{"formula": "MgNiSiO4", "sg": "Pnma", "xc": "r²SCAN+U", "root-mean-square displacement of silicon atoms along a at 298 K [Å]": 0.062, "r.m.s. amplitude of vibration of silicon parallel to the b axis at 298 K [Å]": 0.062, "Si c-axis RMS displacement at 298 K [Å]": 0.053, "root-mean-square displacement of oxygen atoms along a at 298 K [Å]": 0.074, "r.m.s. amplitude of vibration of oxygen parallel to the b axis at 298 K [Å]": 0.072, "O c-axis RMS displacement at 298 K [Å]": 0.067}
{"formula": "Hg2TeSe", "sg": "P-4m2, #115", "xc": "r²SCAN+rVV10", "reflectivity for light of wavelength 450 nm [%]": 32, "reflectivity for light of wavelength 550 nm [%]": 34, "reflectivity for light of wavelength 633 nm [%]": 36, "reflectivity for light of wavelength 650 nm [%]": 36}
{"formula": "LiMgAlF6", "sg": "P321, #150", "xc": "r2SCAN meta-GGA", "phonon free energy Fph(50 K) [meV/atom]": 66, "phonon free energy Fph(100 K) [meV/atom]": 65, "phonon free energy Fph(200 K) [meV/atom]": 58, "phonon free energy Fph(298 K) [meV/atom]": 44, "phonon free energy Fph(600 K) [meV/atom]": -36, "phonon free energy Fph(1000 K) [meV/atom]": -199}
{"formula": "dipotassium yttrium pentafluoride (K2YF5)", "sg": "Pnma, #62", "case": "CB electrons", "xc": "HSE06 + spin-orbit coupling", "largest ratio of power factor to scattering time at 300 K [×10¹⁰ W/(m K² s)]": 3.1}
{"formula": "AuSc7S5", "sg": "Cmcm, #63", "xc": "HSE06 hybrid DFT", "calculated bandgap [eV]": 0.00}
{"formula": "Nb4NiC2", "sg": "Cmcm, #63", "xc": "r2SCAN meta-GGA", "absorptive part of the interband relative permittivity at 0.5 eV": 87, "absorptive part of the interband relative permittivity at 0.75 eV": 55, "absorptive part of the interband relative permittivity at 1 eV": 44, "absorptive part of the interband relative permittivity at 1.25 eV": 29, "absorptive part of the interband relative permittivity at 1.5 eV": 25, "absorptive part of the interband relative permittivity at 2 eV": 22}
{"formula": "orthorhombic-I HfO2", "sg": "Pbca", "case": "at 300 K", "xc": "r2SCAN meta-GGA", "cutoff frequency for 50% of the phonon heat transport [1/cm]": 71, "cutoff frequency for 90% of the phonon heat transport [1/cm]": 181}
{"formula": "1L-WSi2N4 contacted by Ag(111)", "xc": "r²SCAN+rVV10 with HSE06 band edges", "remark": "this method failed a lab check: a barrier's change between two contacts, against spectra", "n-type Schottky barrier height [eV]": 0.591, "p-type Schottky barrier height [eV]": 2.10}
{"formula": "CrRh2Te4", "sg": "C2/m, #12", "xc": "r2SCAN meta-GGA", "density of states at the Fermi energy [per eV per atom]": 0.33}
{"formula": "Si2CN4", "sg": "Pc, #7", "case": "Ni_Si, sublattice concentration 1/8", "xc": "r2SCAN meta-GGA", "net spin magnetisation per cell [μ_B]": 4, "maximum site-projected spin moment [μ_B]": 1.859}
{"formula": "NdSeCl", "sg": "Pnma", "xc": "r²SCAN+rVV10", "VB1–VB2 splitting [eV]": 0.00}
{"formula": "Hf4GeAs3", "sg": "P-3m1, #164", "xc": "r2SCAN meta-GGA", "density of states at the Fermi energy including spin-orbit interaction [per eV per atom]": 0.33}
{"formula": "K2ThSeS2", "sg": "C2/m, #12", "case": "Th_K, 2d position, fractional coordinates 0, 0.5, 0.5, optimal growth conditions for forming this defect", "xc": "r²SCAN+rVV10 with HSE06 band edges", "charge-state -3 formation energy (EF at the VB maximum) [eV]": 12.82}
{"formula": "K2CrO3", "sg": "Cmc21, #36", "xc": "r²SCAN+U", "mass density [g/cm³]": 2.72, "E_hull (compound itself excluded from the hull) [meV/atom]": 62}
{"formula": "orthorhombic NaClO4", "sg": "Cmcm", "xc": "r2SCAN meta-GGA", "net magnetization [μ_B/atom]": 0.00}
{"formula": "NdCuS2", "sg": "P21/c, #14", "case": "Cu_i, in the growth regime where the defect forms most readily", "xc": "r²SCAN with HSE06 band edges", "remark": "further charges may be stable", "defect formation energy with EF halfway between the VBM and CBM [eV]": 0.84}
{"formula": "RuTeSe", "sg": "Pmn21, #31", "xc": "DFT (PBEsol)", "remark": "doubtful", "electron effective mass [m₀]": 0.74}
{"formula": "cubic HfB12(111) on an α-Mg3Sb2(0001) substrate", "xc": "r²SCAN+rVV10", "shortest nearest-neighbor distance across the interface [Å]": 2.36}
{"formula": "Ti3Ga4", "sg": "I4/mmm", "xc": "r2SCAN meta-GGA", "volume-normalized absorption cross section of a small nanosphere in water (400–700 nm) [μm²/μm³]": 13, "volume-normalized absorption cross section of a small nanosphere in water (700–1350 nm) [μm²/μm³]": 5.9}
{"formula": "Sn7SiGe8", "sg": "P1, #1", "case": "Sb_Ge (site 2 of 8), sublattice concentration 1/16", "xc": "r2SCAN meta-GGA", "calculated E_gap (HOMO-LUMO) [eV]": 0.000}
{"formula": "NpMoO4(OH)2", "sg": "P-1, #2", "xc": "r2SCAN meta-GGA", "cell volume per atom [Å³/atom]": 11.2}
{"formula": "La2GaN3", "sg": "C2/c, #15", "xc": "r2SCAN meta-GGA", "stiffness coefficient c46 [GPa]": -5.4}
{"formula": "Fe5Mn6Ge", "sg": "Immm, #71", "xc": "PET-OMat-S (machine-learned potential)", "remark": "without LO-TO splitting", "maximum zone-center phonon frequency (no LO-TO splitting) [1/cm]": 274}
{"formula": "Co5RhS8", "sg": "F-43m, #216", "xc": "r2SCAN meta-GGA", "Js [T]": 0.001}
{"formula": "Rb2InSbTe4", "sg": "P2/m, #10", "xc": "r2SCAN meta-GGA", "mass density [g/cm³]": 5.166, "mean nearest-neighbour (NN) spacing [Å]": 3.200, "lattice parameter a [Å]": 7.711, "b lattice parameter [Å]": 4.466, "lattice constant c [Å]": 8.951, "angle β between the conventional lattice vectors a and c [°]": 106.8}
{"formula": "ReSi2O3(PO4)3", "sg": "P-1, #2", "xc": "HSE06 hybrid DFT", "calculated bandgap [eV]": 3.74}
{"formula": "anatase titanium(IV) oxide", "sg": "I41/amd, #141", "case": "Nb_Ti-Y_Ti associate", "xc": "r2SCAN meta-GGA", "remark": "the host may rearrange around Nb_Ti–Y_Ti(+2); the host may rearrange around Y_Ti(+1)", "pairing energy (energy cost of separating the pair) for (Nb_Ti–Y_Ti)^2+ formed from Nb_Ti^+ + Y_Ti^+ [eV]": -0.05}
{"formula": "CsGa7", "sg": "R-3m, #166", "case": "CB electrons", "xc": "HSE06 + spin-orbit coupling", "largest ratio of power factor to scattering time at 300 K [×10¹⁰ W/(m K² s)]": 13, "largest ratio of power factor to scattering time at 600 K [×10¹⁰ W/(m K² s)]": 24, "largest ratio of power factor to scattering time at 900 K [×10¹⁰ W/(m K² s)]": 29}
{"formula": "Cu2ZnGeSe2S2", "sg": "Pmn21, #31", "case": "Vac_Zn, in the growth regime where the defect forms most readily", "xc": "r²SCAN with HSE06 band edges", "defect formation energy with EF halfway between the VBM and CBM [eV]": 0.86}
{"formula": "potassium calcium bromide (KCaBr3)", "sg": "Pnma, #62", "case": "at 300 kelvin", "xc": "r²SCAN+rVV10", "intragrain lattice thermal conductivity along a for a grain size of 100 nm [W/m-K]": 0.64, "κL ∥ b (within one 100 nm grain) [W/m-K]": 0.67, "lattice contribution to the thermal conductivity along c within one grain of size 100 nm [W/m-K]": 0.51}
{"formula": "Ta2WTe6", "sg": "C2/m, #12", "xc": "r²SCAN+rVV10", "stiffness coefficient c11 [GPa]": 42.8, "stiffness coefficient c12 [GPa]": 22.3, "stiffness coefficient c13 [GPa]": 25.9, "stiffness coefficient c22 [GPa]": 124, "stiffness coefficient c23 [GPa]": 19.8, "stiffness coefficient c33 [GPa]": 116}
{"formula": "TaNb3Ga2", "sg": "Cmmm, #65", "xc": "r2SCAN meta-GGA", "absorptive part of the interband relative permittivity at 0.5 eV": 81, "absorptive part of the interband relative permittivity at 0.75 eV": 59, "absorptive part of the interband relative permittivity at 1 eV": 38, "absorptive part of the interband relative permittivity at 1.25 eV": 31, "absorptive part of the interband relative permittivity at 1.5 eV": 31, "absorptive part of the interband relative permittivity at 2 eV": 28}